| compound | symmetry | functional | result |
|---|---|---|---|
| CaSe4Tl2U | P2/m, No. 10 | r2SCAN+rVV10 | per-atom electron population of the occupied Se(4p) states 4.7; occupied Se 4p band center relative to the valence band maximum -2.54 eV |
| K2ZnAt4O12·2H2O | C2, No. 5 | r2SCAN | per-atom electron population of the occupied K(3p) states 6.0; occupied K 3p band center relative to the valence band maximum -10.89 eV; per-atom electron population of the occupied Zn(3d) states 9.9; occupied Zn 3d band center relative to the valence band maximum -3.98 eV; per-atom electron population of the occupied At(6p) states 2.1; occupied At 6p band center relative to the valence band maximum -4.70 eV |
| Au3Ba2Bi4Ca | P-4m2, No. 115 | r2SCAN+rVV10 | per-atom electron population of the occupied Bi(6p) states 4.0; band center ε_6p − E_F of occupied Bi states -2.80 eV |
| Ga6In | P4/nbm, No. 125 | r2SCAN | per-atom electron population of the occupied Ga(4p) states 1.9; band center ε_4p − E_F of occupied Ga states -3.98 eV |
| AuCu3S2 | P1, No. 1 | r2SCAN | per-atom electron population of the occupied Cu(3d) states 9.7; occupied Cu 3d band center relative to the valence band maximum -2.46 eV; per-atom electron population of the occupied Au(5d) states 9.6; occupied Au 5d band center relative to the valence band maximum -4.39 eV; per-atom electron population of the occupied S(3p) states 4.9; occupied S 3p band center relative to the valence band maximum -4.82 eV |
| CaF6Se | R-3, No. 148 | r2SCAN | per-atom electron population of the occupied Se(4p) states 1.6; occupied Se 4p band center relative to the valence band maximum -6.33 eV; per-atom electron population of the occupied F(2p) states 5.5; occupied F 2p band center relative to the valence band maximum -3.23 eV |
| Ga4Mg4Zn3 | P2/m, No. 10 | r2SCAN | per-atom electron population of the occupied Zn(3d) states 10; band center ε_3d − E_F of occupied Zn states -7.87 eV; per-atom electron population of the occupied Ga(4s) states 1.4; band center ε_4s − E_F of occupied Ga states -6.71 eV; per-atom electron population of the occupied Ga(4p) states 3.1; band center ε_4p − E_F of occupied Ga states -3.45 eV |
| Ba3Cu17AgP6 | C2/m | r2SCAN | per-atom electron population of the occupied P(3p) states 4.4; band center ε_3p − E_F of occupied P states -3.59 eV |
| Mo4O11 | P1, No. 1 | r2SCAN+U | per-atom electron population of the occupied Mo(4d) states 3.4; occupied Mo 4d band center relative to the valence band maximum -5.66 eV; per-atom electron population of the occupied O(2p) states 4.7; occupied O 2p band center relative to the valence band maximum -4.42 eV |
| Ca3CoC4 | C2/m | r2SCAN | per-atom electron population of the occupied Co(3d) states 8.0; band center ε_3d − E_F of occupied Co states -1.77 eV; per-atom electron population of the occupied C(2p) states 3.5; band center ε_2p − E_F of occupied C states -4.87 eV |
| Cr2FeO8Rb | Pnma, No. 62 | r2SCAN+U | per-atom electron population of the occupied O(2p) states 4.7; occupied O 2p band center relative to the valence band maximum -2.18 eV |
| Ni2Pt3Zn4 | C2/m, No. 12 | r2SCAN | per-atom electron population of the occupied Ni(3d) states 9.0; band center ε_3d − E_F of occupied Ni states -1.47 eV; per-atom electron population of the occupied Pt(5d) states 9.3; band center ε_5d − E_F of occupied Pt states -3.51 eV; per-atom electron population of the occupied Zn(3d) states 10; band center ε_3d − E_F of occupied Zn states -7.46 eV |
| HfSb5Sc4 | Immm, No. 71 | r2SCAN+rVV10 | per-atom electron population of the occupied Sc(3d) states 1.8; band center ε_3d − E_F of occupied Sc states -2.51 eV; per-atom electron population of the occupied Hf(5d) states 3.0; per-atom electron population of the occupied Sb(5s) states 1.6; band center ε_5s − E_F of occupied Sb states -9.82 eV; per-atom electron population of the occupied Sb(5p) states 4.0 |
| BaCa4Cu2N4 | P4/ncc, No. 130 | r2SCAN | per-atom electron population of the occupied Ba(5p) states 6.0; occupied Ba 5p band center relative to the valence band maximum -13.20 eV; per-atom electron population of the occupied Cu(3d) states 9.5; occupied Cu 3d band center relative to the valence band maximum -2.73 eV; per-atom electron population of the occupied N(2p) states 4.8; occupied N 2p band center relative to the valence band maximum -1.90 eV |
| C24H32CdN4O14S2 | P-1, No. 2 | r2SCAN+rVV10 | per-atom electron population of the occupied N(2p) states 3.9; occupied N 2p band center relative to the valence band maximum -4.79 eV; per-atom electron population of the occupied H(1s) states 0.5; occupied H 1s band center relative to the valence band maximum -6.24 eV; per-atom electron population of the occupied Cd(4d) states 10; occupied Cd 4d band center relative to the valence band maximum -6.21 eV |
| LiAg2Ge | Fm-3m | r2SCAN | per-atom electron population of the occupied Ag(4d) states 9.8; band center ε_4d − E_F of occupied Ag states -5.17 eV; per-atom electron population of the occupied Ge(4s) states 1.6; band center ε_4s − E_F of occupied Ge states -8.62 eV; per-atom electron population of the occupied Ge(4p) states 3.5; band center ε_4p − E_F of occupied Ge states -3.10 eV |
| Cs2O6S2 | P6_3mc, No. 186 | r2SCAN | per-atom electron population of the occupied Cs(5p) states 6.0; occupied Cs 5p band center relative to the valence band maximum -5.83 eV; per-atom electron population of the occupied S(3p) states 1.8; occupied S 3p band center relative to the valence band maximum -6.28 eV; per-atom electron population of the occupied O(2p) states 4.9; occupied O 2p band center relative to the valence band maximum -2.64 eV |
| MgPd4Au | Cmmm | r2SCAN | per-atom electron population of the occupied Pd(4d) states 9.4; band center ε_4d − E_F of occupied Pd states -2.35 eV; per-atom electron population of the occupied Au(5d) states 9.7; band center ε_5d − E_F of occupied Au states -4.48 eV |
| AuC2LaO6 | C2/c, No. 15 | r2SCAN | per-atom electron population of the occupied C(2p) states 1.4; occupied C 2p band center relative to the valence band maximum -6.41 eV; per-atom electron population of the occupied O(2p) states 4.7; occupied O 2p band center relative to the valence band maximum -3.70 eV |
| Cs3LaNp2Te6 | C2/m, No. 12 | r2SCAN+rVV10 | per-atom electron population of the occupied Cs(5p) states 6.0; occupied Cs 5p band center relative to the valence band maximum -8.98 eV; per-atom electron population of the occupied La(5d) states 1.8; per-atom electron population of the occupied La(4f) states 0.2; occupied La 4f band center relative to the valence band maximum -1.36 eV; per-atom electron population of the occupied Np(6d) states 1.9 |
| La2PdRu | P4/mmm, No. 123 | r2SCAN | per-atom electron population of the occupied La(5d) states 2.1; band center ε_5d − E_F of occupied La states -2.23 eV; per-atom electron population of the occupied La(4f) states 0.2; band center ε_4f − E_F of occupied La states -1.70 eV; per-atom electron population of the occupied Ru(4d) states 7.4; band center ε_4d − E_F of occupied Ru states -1.67 eV |
| C8H6ClNO | P2_1/c, No. 14 | r2SCAN+rVV10 | per-atom electron population of the occupied C(2p) states 2.7; occupied C 2p band center relative to the valence band maximum -5.40 eV; per-atom electron population of the occupied H(1s) states 0.6; occupied H 1s band center relative to the valence band maximum -6.54 eV; per-atom electron population of the occupied O(2p) states 4.7; occupied O 2p band center relative to the valence band maximum -3.98 eV |
| B2Fe2La | I4/mmm, No. 139 | r2SCAN | per-atom electron population of the occupied B(2p) states 2.6; band center ε_2p − E_F of occupied B states -3.04 eV |
| Sc5Pt2Sb | I4/mcm | r2SCAN | per-atom electron population of the occupied Sc(3d) states 1.8; band center ε_3d − E_F of occupied Sc states -1.99 eV; per-atom electron population of the occupied Pt(5d) states 9.0; band center ε_5d − E_F of occupied Pt states -3.94 eV; per-atom electron population of the occupied Sb(5s) states 1.6; band center ε_5s − E_F of occupied Sb states -10.14 eV |
| CaHf2WO8 | Cmmm | r2SCAN | per-atom electron population of the occupied Hf(5d) states 1.6; occupied Hf 5d band center relative to the valence band maximum -3.24 eV; per-atom electron population of the occupied W(5d) states 3.0; occupied W 5d band center relative to the valence band maximum -4.52 eV; per-atom electron population of the occupied O(2p) states 5.0; occupied O 2p band center relative to the valence band maximum -2.41 eV |
| C3Cr2Ga3Nb4 | C2/c, No. 15 | r2SCAN | per-atom electron population of the occupied Ga(4p) states 2.2; band center ε_4p − E_F of occupied Ga states -3.14 eV; per-atom electron population of the occupied C(2p) states 3.2; band center ε_2p − E_F of occupied C states -4.58 eV |
| IrLa2O6 | P2_1/c, No. 14 | r2SCAN | per-atom electron population of the occupied La(5d) states 1.1; occupied La 5d band center relative to the valence band maximum -3.15 eV; per-atom electron population of the occupied La(4f) states 0.2; occupied La 4f band center relative to the valence band maximum -2.14 eV; per-atom electron population of the occupied Ir(5d) states 6.0; occupied Ir 5d band center relative to the valence band maximum -4.98 eV |
| MnInAlF6 | P312 | r2SCAN+U | per-atom electron population of the occupied Al(3p) states 0.5; occupied Al 3p band center relative to the valence band maximum -5.70 eV; per-atom electron population of the occupied F(2p) states 5.7; occupied F 2p band center relative to the valence band maximum -4.62 eV |
| ordered Ba0.0625Sr0.9375 | P4/mmm, No. 123 | r2SCAN | per-atom electron population of the occupied Ba(5p) states 6.0; band center ε_5p − E_F of occupied Ba states -14.76 eV |
| LaMg2Sn | P4/mmm, No. 123 | r2SCAN | per-atom electron population of the occupied Sn(5p) states 3.3; band center ε_5p − E_F of occupied Sn states -2.09 eV |
| Ti4SnO10 | P-1 | r2SCAN | per-atom electron population of the occupied Ti(3d) states 1.9; occupied Ti 3d band center relative to the valence band maximum -3.58 eV; per-atom electron population of the occupied Sn(5s) states 0.6; occupied Sn 5s band center relative to the valence band maximum -6.89 eV; per-atom electron population of the occupied Sn(5p) states 0.8; occupied Sn 5p band center relative to the valence band maximum -4.51 eV |
| FeO6OsSr2 | Fm-3m, No. 225 | r2SCAN+U | per-atom electron population of the occupied Fe(3d) states 5.7; occupied Fe 3d band center relative to the valence band maximum -6.94 eV; per-atom electron population of the occupied Os(5d) states 5.3; occupied Os 5d band center relative to the valence band maximum -5.06 eV; per-atom electron population of the occupied O(2p) states 5.1; occupied O 2p band center relative to the valence band maximum -4.13 eV |